Calculated properties

C12H36Cl3CrO6S6 (R-3); r2SCAN+rVV10; 11 component of the elastic stiffness tensor in Voigt notation: 26.4 GPa; 12 component of the elastic stiffness tensor in Voigt notation: 14.9 GPa; 13 component of the elastic stiffness tensor in Voigt notation: 11.8 GPa; 33 component of the elastic stiffness tensor in Voigt notation: 13.2 GPa; 44 component of the elastic stiffness tensor in Voigt notation: 10.8 GPa; 14 component of the elastic stiffness tensor in Voigt notation: -0.8 GPa